DFT results

Calculations on chalcopyrite copper gallium telluride (carriers: holes) with PBEsol, with HSE06's band energies yield a full-matrix-element hole mobility along the axis where it is largest of 550 cm²/(V s), an in-plane hole mobility (ab plane of a tetragonal, trigonal or hexagonal crystal) of 510 cm²/(V s), a hole mobility parallel to the c axis of a uniaxial crystal of 550 cm²/(V s), a hole mobility weighted by the density-of-states effective mass to the power 3/2 of 130 cm²/(V s), a hole transport lifetime τ_tr of 120 fs and a thermopower magnitude at a hole density of 10¹⁸ cm⁻³ from the same model of 380 uV/K.